Calculated properties

1. ScRhAl5 in P4/mmm, interstitial N: r2SCAN meta-GGA interstitial nitrogen binding energy 1.04 eV, volume change on inserting one N atom 3.5 Å3, N-induced change in net cell magnetic moment (one atom added) 0.00 μ_B